Calculated properties

| compound | space group | theory | result |
|---|---|---|---|
| VRh3Al2 | P4/mmm | DFT-r2SCAN | volume of the conventional unit cell 80.28 Å³; number of formula units Z 1; volume per atom 13.38 Å³ |
| L-LiTa3O8 | - | DFT-r2SCAN | unit cell volume (Z = 4) 549.1 Å³ |
| orthorhombic Ca2Cu4Ga5 | Immm | DFT-r2SCAN | unit cell volume 382.8 Å³; number of atoms in the cell 22 |
| tetragonal Na2CdSnSe4 | I-4 | DFT-PBEsol | unit-cell volume (Z = 2) 481.9 Å³ |
| orthorhombic ordered Mg0.25Zn0.75O | Amm2 | MACE-MPA-0 (machine-learned potential) | volume of the conventional unit cell (16 atoms) 206.8 Å³ |
| tetragonal Ti2Ge | I4/mcm | DFT-r2SCAN | volume of the unit cell (Z = 4) 193.7 Å³ |
| tetragonal GaInN2 | I-42d | PET-OMAD-S (machine-learned potential) | unit-cell volume 212.8 Å³; number of formula units Z 4 |
| tetragonal Ca3PbS4 | P4/mmm | DFT-PBEsol | conventional cell volume (8 atoms) 186.8 Å³ |